- Ce1 Na2 Pa1 S4 (P2/m): r2SCAN E_hull 49 meV atom⁻¹, atomisation energy per atom 4.91 eV per atom, N(EF) 0.32 per eV per atom, bare Sommerfeld coefficient 6.08 mJ/(mol K²), crystal density 4.69 g/cm^3, ΔHf (incl. SOC) -1.869 eV per atom
- Ir3 Th7 (P63mc): r2SCAN E_hull 0.0 meV atom⁻¹, atomisation energy per atom 7.00 eV per atom, N(EF) 1.06 per eV per atom, bare Sommerfeld coefficient 24.9 mJ/(mol K²), crystal density 13.18 g/cm^3, ΔHf (incl. SOC) -0.715 eV per atom
- Ba2CuO4 (I4/mmm): r2SCAN E_hull 64 meV atom⁻¹, atomisation energy per atom 4.69 eV per atom, N(EF) 0.34 per eV per atom, bare Sommerfeld coefficient 5.53 mJ/(mol K²), crystal density 6.44 g/cm^3
- Np2 Pt1 Rb1 S4 (Cmcm): r2SCAN E_hull 67 meV atom⁻¹, atomisation energy per atom 5.04 eV per atom, N(EF) 0.33 per eV per atom, bare Sommerfeld coefficient 6.24 mJ/(mol K²), crystal density 7.45 g/cm^3, ΔHf (incl. SOC) -1.617 eV per atom
- LaMoN3 (P4mm): r2SCAN E_hull 20 meV atom⁻¹, atomisation energy per atom 5.87 eV per atom, N(EF) 0.10 per eV per atom, bare Sommerfeld coefficient 1.15 mJ/(mol K²), crystal density 6.71 g/cm^3
- Cu2CdSnSeS3 (Cm): r2SCAN vibrational entropy at 50 K 42.4 J/(mol K), vibrational entropy at 100 K 108.8 J/(mol K), vibrational entropy at 200 K 212.0 J/(mol K), vibrational entropy at 298 K 284.0 J/(mol K), vibrational entropy at 600 K 418.4 J/(mol K), vibrational entropy at 1000 K 519.2 J/(mol K)
- HfCoNiSn (F-43m): r2SCAN E_hull 131 meV atom⁻¹, atomisation energy per atom 5.13 eV per atom, N(EF) 0.40 per eV per atom, bare Sommerfeld coefficient 3.80 mJ/(mol K²), crystal density 11.32 g/cm^3, ΔHf (incl. SOC) -0.379 eV per atom
- F6 Ga1 Ni1 (R-3): r2SCAN+U vibrational entropy at 50 K 8.0 J/(mol K), vibrational entropy at 100 K 37.6 J/(mol K), vibrational entropy at 200 K 108.0 J/(mol K), vibrational entropy at 298 K 168.0 J/(mol K), vibrational entropy at 600 K 292.8 J/(mol K), vibrational entropy at 1000 K 391.2 J/(mol K)